compound  symmetry  functional  surface energy [J/m²]
At3FrPb (01-18)  No. 167  r²SCAN+rVV10  0.22